Within r²SCAN+rVV10, BaBiAs (P21/m) is found to have an absorptive part of the interband relative permittivity at 0.5 eV of 33, an absorptive part of the interband relative permittivity at 0.75 eV of 25, an absorptive part of the interband relative permittivity at 1 eV of 26, an absorptive part of the interband relative permittivity at 1.25 eV of 38, an absorptive part of the interband relative permittivity at 1.5 eV of 17 and an absorptive part of the interband relative permittivity at 2 eV of 6.5.

Within r2SCAN, BaRhZn2Ge (P4/mmm) is found to have an absorptive part of the interband relative permittivity at 3 eV of 17 and an absorptive part of the interband relative permittivity at 5 eV of 5.9.

Zr3Tc2Al (P4/mmm) was studied in r2SCAN, where its absorptive part of the interband relative permittivity at 0.5 eV equals 26, its absorptive part of the interband relative permittivity at 0.75 eV equals 24, its absorptive part of the interband relative permittivity at 1 eV equals 18, its absorptive part of the interband relative permittivity at 1.25 eV equals 18, its absorptive part of the interband relative permittivity at 1.5 eV equals 20 and its absorptive part of the interband relative permittivity at 2 eV equals 27.

Hf4AgSi4 (C2/m) was studied in r2SCAN, where its absorptive part of the interband relative permittivity at 0.5 eV equals 23, its absorptive part of the interband relative permittivity at 0.75 eV equals 29, its absorptive part of the interband relative permittivity at 1 eV equals 34, its absorptive part of the interband relative permittivity at 1.25 eV equals 32, its absorptive part of the interband relative permittivity at 1.5 eV equals 26 and its absorptive part of the interband relative permittivity at 2 eV equals 18.

filled skutterudite CaFe4P12 was studied in r2SCAN, where its absorptive part of the interband relative permittivity at 0.5 eV equals 28, its absorptive part of the interband relative permittivity at 0.75 eV equals 14, its absorptive part of the interband relative permittivity at 1 eV equals 5.7, its absorptive part of the interband relative permittivity at 1.25 eV equals 3.2, its absorptive part of the interband relative permittivity at 1.5 eV equals 5.6 and its absorptive part of the interband relative permittivity at 2 eV equals 4.8.

Ta6V7 (R-3m) was studied in r2SCAN, where its absorptive part of the interband relative permittivity at 0.5 eV equals 88, its absorptive part of the interband relative permittivity at 0.75 eV equals 56, its absorptive part of the interband relative permittivity at 1 eV equals 48, its absorptive part of the interband relative permittivity at 1.25 eV equals 44, its absorptive part of the interband relative permittivity at 1.5 eV equals 42 and its absorptive part of the interband relative permittivity at 2 eV equals 32.

Within r2SCAN, Mg5InGa (P4/mmm) is found to have an absorptive part of the interband relative permittivity at 3 eV of 9.9 and an absorptive part of the interband relative permittivity at 5 eV of 1.5.

Within r2SCAN, Ti2Pd3Cu4 (C2/m) is found to have an absorptive part of the interband relative permittivity at 3 eV of 22 and an absorptive part of the interband relative permittivity at 5 eV of 6.8.

Within r2SCAN, SrLa2Zn (P4/mmm) is found to have an absorptive part of the interband relative permittivity at 3 eV of 5.4 and an absorptive part of the interband relative permittivity at 5 eV of 4.8.

ScNi3Al2 (P6/mmm) was studied in r2SCAN, where its absorptive part of the interband relative permittivity at 3 eV equals 10 and its absorptive part of the interband relative permittivity at 5 eV equals 5.6.

Within r2SCAN, Sc4Mg3Ni (P4/mmm) is found to have an absorptive part of the interband relative permittivity at 0.5 eV of 53, an absorptive part of the interband relative permittivity at 0.75 eV of 40, an absorptive part of the interband relative permittivity at 1 eV of 31, an absorptive part of the interband relative permittivity at 1.25 eV of 24, an absorptive part of the interband relative permittivity at 1.5 eV of 17 and an absorptive part of the interband relative permittivity at 2 eV of 12.

Within r2SCAN, LaPtCuGe2 (P4/nmm) is found to have an absorptive part of the interband relative permittivity at 0.5 eV of 49, an absorptive part of the interband relative permittivity at 0.75 eV of 31, an absorptive part of the interband relative permittivity at 1 eV of 20, an absorptive part of the interband relative permittivity at 1.25 eV of 17, an absorptive part of the interband relative permittivity at 1.5 eV of 16 and an absorptive part of the interband relative permittivity at 2 eV of 14.

Sr3Mg4Ag4 (Immm) was studied in r2SCAN, where its absorptive part of the interband relative permittivity at 0.5 eV equals 111, its absorptive part of the interband relative permittivity at 0.75 eV equals 67, its absorptive part of the interband relative permittivity at 1 eV equals 38, its absorptive part of the interband relative permittivity at 1.25 eV equals 26, its absorptive part of the interband relative permittivity at 1.5 eV equals 15 and its absorptive part of the interband relative permittivity at 2 eV equals 7.6.

La2Ni4ZnGe3 (P-4m2) was studied in r2SCAN, where its absorptive part of the interband relative permittivity at 0.5 eV equals 83, its absorptive part of the interband relative permittivity at 0.75 eV equals 37, its absorptive part of the interband relative permittivity at 1 eV equals 23, its absorptive part of the interband relative permittivity at 1.25 eV equals 19, its absorptive part of the interband relative permittivity at 1.5 eV equals 17 and its absorptive part of the interband relative permittivity at 2 eV equals 15.

YZr3Zn4 (R-3m) was studied in r2SCAN, where its absorptive part of the interband relative permittivity at 0.5 eV equals 39, its absorptive part of the interband relative permittivity at 0.75 eV equals 30, its absorptive part of the interband relative permittivity at 1 eV equals 24, its absorptive part of the interband relative permittivity at 1.25 eV equals 25, its absorptive part of the interband relative permittivity at 1.5 eV equals 27 and its absorptive part of the interband relative permittivity at 2 eV equals 23.

Within r2SCAN, ScCu5Sn2 (P4/mmm) is found to have an absorptive part of the interband relative permittivity at 0.5 eV of 55, an absorptive part of the interband relative permittivity at 0.75 eV of 34, an absorptive part of the interband relative permittivity at 1 eV of 28, an absorptive part of the interband relative permittivity at 1.25 eV of 35, an absorptive part of the interband relative permittivity at 1.5 eV of 42 and an absorptive part of the interband relative permittivity at 2 eV of 21.